First-principles data

CuAu-ordered Ga2SbAs (P-4m2) by r²SCAN => constant-volume temperature coefficient of the bandgap at room temperature -0.18 meV/K, electron-phonon zero-point renormalization of the band gap (fixed lattice) -22 meV, vibrational correction to the static bandgap at room temperature without lattice expansion -63 meV
Ta4Ir4Sr7NaO24 (P1) by r²SCAN (remark: the magnetic order is undecided) => magnetic moment 0.02 μB per atom
Pt4Rh3Mn2 (C2/m) by r²SCAN => magnitude of e²qQ/h at the Mn site 1.94 MHz, highest NQR transition frequency for Mn 0.543 MHz
Pt (001)/Ga2O3 (01−12) (corundum type) by r²SCAN+rVV10 with HSE06 band edges => Schottky barrier height for electrons 1.82 eV [expt.: Pt on Ga2O3 (β): Schottky barrier for electrons = 1.13 eV (single crystal, blade-shaped sidewall after metal-assisted chemical etching, oxygen-deficient surface (O/Ga 1.08))]
C4H10CaN8O6 (P-1) by r²SCAN+rVV10 shifted to the HSE06 gap => index of refraction at 589 nm along a principal axis tilted 29° from a 1.51, refractive index (589 nm, 49° from c) 1.80, refractive index (589 nm, 45° from c) 2.17
CuLiRbP (P21/m) by HSE06 => computed energy band gap 1.30 eV
C14H10MnN6Ni (C2/m) by r²SCAN+rVV10 and HSE06 (remark: has imaginary modes) => ε_inf 2.72, ionic dielectric constant 0.90, optical refractive index 1.65, birefringence δ 0.131, normal-incidence reflectance below the band gap 0.060, electronic polarizability 32.3 Å³ per formula unit
Rh2Th (P63/mmc), p-type transport by r²SCAN with spin–orbit coupling (remark: The undoped crystal's own electrons and holes change the coefficient by 10 μV/K or more up to 10²¹ per cm³ at 300 K, up to 10²¹ at 600 K and up to 10²¹ at 900 K, and the second set's often at heavier doping and lower temperature too. Those values, of which some even have their sign reversed, hang on the overlap, and on giving electrons and holes the same relaxation time. HSE06 gives these bands no gap) => thermopower at 900 K for a doping level of 1e+18 cm⁻³ -6 μV K⁻¹, thermopower at 900 K for a doping level of 1e+19 cm⁻³ -6 μV K⁻¹, thermopower at 900 K for a doping level of 1e+20 cm⁻³ -4 μV K⁻¹, thermopower at 900 K for a doping level of 1e+21 cm⁻³ 14 μV K⁻¹